Simulation summary

| Crystal | Space group | Functional | Result |
|---|---|---|---|
| Ge2 Pd3 Pt2 Si3 | P3m1 | PET-OMat-S (machine-learned potential) | unit cell volume 172.1 Å³; number of atoms in the cell 10 |
| ordered Ba$_{0.5}$Ca$_{0.5}$Hf$_{0.5}$Zr$_{0.5}$O$_3$ | Pmmm | optB88-vdW | unit cell volume (10 atoms) 143.9 Å³ |
| CsZnSb | P63/mmc | SevenNet-0+D3(BJ) (machine-learned potential) | unit cell volume (Z = 2) 211.9 Å³ |
| Al2 In4 Sr3 | C2/m | DFT (r2SCAN) | unit cell volume (18 atoms) 524.9 Å³; volume per atom 29.16 Å³ |
| Al3 B3 N4 P2 | Cm | DFT-PBEsol | unit cell volume (Z = 2) 256.4 Å³ |
| In1 Mo1 O4 | I4$_1$md | DFT (r2SCAN) | unit cell volume (24 atoms) 288.4 Å³; volume per atom 12.02 Å³ |
| rutile-type SiO$_2$ | - | SCAN | unit cell volume (6 atoms) 46.60 Å³; volume per atom 7.767 Å³ |
| Bi4 Cs1 F13 | I-4 | DFT (r2SCAN) | unit cell volume (36 atoms) 566.3 Å³; volume per atom 15.73 Å³ |
| Co1 Hf3 Sb2 Sc3 | P-62m | hybrid DFT (HSE06) | unit cell volume (Z = 1) 191.5 Å³ |
| N2 Sc2 Ti1 | P2$_1$/m | DFT (r2SCAN) | unit cell volume 130.4 Å³; number of atoms in the cell 10 |
| Ni4AgCuSn2 | R-3m | DFT (r2SCAN) | unit cell volume (hexagonal axes, 24 atoms) 328.0 Å³; volume per atom 13.67 Å³ |
| S2 V1 | P-3m1 | rev-vdW-DF2 | unit cell volume 50.00 Å³; number of atoms in the cell 3; volume per atom 16.67 Å³ |
| FeOCl·H$_2$O | P2$_1$ | r2SCAN+rVV10 | unit cell volume (12 atoms) 158.8 Å³; volume per atom 13.23 Å³ |
| Cd4Te3S | Pmn21 | r2SCAN+rVV10 | unit cell volume (16 atoms) 511.4 Å³ |
| Cu3 Ru1 Y4 | P4/mmm | r2SCAN-L | unit cell volume (8 atoms) 164.8 Å³ |
| Bi2 O5 V1 | Ama2 | r2SCAN+U | unit cell volume (Z = 12) 1346 Å³ |
| Al2 Ga1 Ir6 Zn3 | Cmmm | DFT-PBEsol | unit cell volume 321.5 Å³; number of atoms in the cell 24 |
| Bi3 F17 Sr4 | P1 | DFT (r2SCAN) | unit cell volume 686.9 Å³; number of atoms in the cell 48 |
| Al1 Ca2 Ge1 | Cmcm | r2SCAN+D3(BJ)-ATM | unit cell volume (Z = 4) 373.1 Å³; volume per atom 23.32 Å³ |
| RuTaO4 | I41md | DFT (r2SCAN) | unit cell volume 269.1 Å³; number of formula units Z 4 |
| ScZnPS | P63mc | r2SCAN+rVV10 | unit cell volume 153.3 Å³; number of atoms in the cell 8 |
| As1 Cs1 H1 K1 | P3m1 | MACE-MPA-0 (machine-learned potential) | unit cell volume (Z = 1) 141.1 Å³ |
| Cl2 Sr1 | Pnnm | DFT-PBEsol | unit cell volume 195.1 Å³; number of formula units Z 2 |
| Br2 Cl1 K1 | R-3m | DFT (LDA) | unit cell volume (hexagonal axes) 496.0 Å³; number of formula units Z 3 |